Simulation summary

compound	theory	remark	vibrational entropy S_vib at 300 K [k_B per atom]	zero-point energy per atom [meV atom⁻¹]
non-crystalline GeTeSe (atomic ratio Ge:Te:Se = 34:20:46)	r2SCAN+rVV10	a learned potential made the glass	5.02	26.2
a-Ca7La3	DFT (r2SCAN)	a learned potential made the glass; some cells are partly ordered	5.74	18.0
a-TaTiNi (atomic ratio Ta:Ti:Ni = 38:37:25)	DFT (r2SCAN)	a learned potential made the glass	4.21	30.0
non-crystalline Nb–Ti–Si–O (14.5 at.% Nb, 11.7 at.% Ti, 4.6 at.% Si and 69.1 at.% O)	r2SCAN+rVV10	a learned potential made the glass	2.16	77.6
amorphous Fe65B35	DFT (r2SCAN)	a learned potential made the glass	2.55	60.1
non-crystalline La–Hf–O (21 at.% La, 15.8 at.% Hf and 63.2 at.% O)	r2SCAN+rVV10	a learned potential made the glass	2.87	56.7
non-crystalline Hf–Si–O (30.3 at.% Hf, 3 at.% Si and 66.7 at.% O)	r2SCAN+rVV10	a learned potential made the glass	2.39	70.7
amorphous Sb20Te80	r2SCAN+rVV10	a learned potential made the glass	6.21	16.0
non-crystalline GeTeSe (atomic ratio Ge:Te:Se = 22:39:39)	r2SCAN+rVV10	a learned potential made the glass	5.35	23.8
non-crystalline GeTeS (atomic ratio Ge:Te:S = 8:60:32)	r2SCAN+rVV10	a learned potential made the glass	5.28	26.0
non-crystalline Hf–La–Sc–O–N (19.6 at.% Hf, 11.1 at.% La, 7.7 at.% Sc, 49.9 at.% O and 11.7 at.% N)	r2SCAN+rVV10	a learned potential made the glass	2.62	62.3
amorphous Hf84Al16 oxide	r2SCAN+rVV10	a learned potential made the glass	2.30	71.1
amorphous Si81Zr10B9 oxynitride with 16% N	r2SCAN+rVV10	a learned potential made the glass	1.66	104
amorphous Si56C44 at 2.342 g/cm³	r2SCAN+rVV10	a learned potential made the glass	1.53	90.4
amorphous Si71P18Y11 oxide	r2SCAN+rVV10	a learned potential made the glass	1.82	101
amorphous Si54La40B6 oxide	r2SCAN+rVV10	a learned potential made the glass	2.23	85.8
non-crystalline La–Hf–Si–O (16.6 at.% La, 13 at.% Hf, 6.5 at.% Si and 63.9 at.% O)	r2SCAN+rVV10	a learned potential made the glass	2.63	66.6
non-crystalline Si–Ca–O (21.9 at.% Si, 17.2 at.% Ca and 60.9 at.% O)	r2SCAN+rVV10	a learned potential made the glass	2.06	87.3
a-FeCoMoB (atomic ratio Fe:Co:Mo:B = 66:11:10:13)	DFT (r2SCAN)	a learned potential made the glass	3.28	43.3
non-crystalline Hf–Si–Al–O (19.8 at.% Hf, 9.2 at.% Si, 5.1 at.% Al and 65.8 at.% O)	r2SCAN+rVV10	a learned potential made the glass	2.14	80.8
non-crystalline Si–Ca–Al–O (14.4 at.% Si, 14 at.% Ca, 11.6 at.% Al and 60.1 at.% O)	r2SCAN+rVV10	a learned potential made the glass	1.96	87.1
non-crystalline FeGeBC (atomic ratio Fe:Ge:B:C = 56:11:27:6)	DFT (r2SCAN)	a learned potential made the glass	2.84	55.6
amorphous Ti88Mg12 oxide	r2SCAN+rVV10	a learned potential made the glass	2.03	74.6
a-FeCoB (atomic ratio Fe:Co:B = 49:31:20)	DFT (r2SCAN)	a learned potential made the glass	3.01	49.0
non-crystalline Si–Al–Hf–O–N (16.2 at.% Si, 12.5 at.% Al, 11.7 at.% Hf, 29.8 at.% O and 29.8 at.% N)	r2SCAN+rVV10	a learned potential made the glass	1.76	92.0
non-crystalline Si–B–O (20.5 at.% Si, 15.4 at.% B and 64.1 at.% O)	r2SCAN+rVV10	a learned potential made the glass; the cells have voids	1.67	115
amorphous Hf81Si10Zr9 oxide	r2SCAN+rVV10	a learned potential made the glass	2.35	71.3
non-crystalline Si–Mg–O–N (29.7 at.% Si, 7.9 at.% Mg, 52.4 at.% O and 10 at.% N)	r2SCAN+rVV10	a learned potential made the glass	1.62	101
non-crystalline Si–Ba–O–N (27.4 at.% Si, 16.1 at.% Ba, 27.7 at.% O and 28.8 at.% N)	r2SCAN+rVV10	a learned potential made the glass	2.24	87.0
non-crystalline Zr–Hf–La–O (21.2 at.% Zr, 10.8 at.% Hf, 1.7 at.% La and 66.4 at.% O)	r2SCAN+rVV10	a learned potential made the glass	2.37	67.1
amorphous Si64B36 oxynitride with 64% N	r2SCAN+rVV10	a learned potential made the glass	1.23	120
non-crystalline Zn–Sn–Mg–O (16.7 at.% Zn, 16.3 at.% Sn, 8.8 at.% Mg and 58.2 at.% O)	r2SCAN+rVV10	a learned potential made the glass	2.44	65.2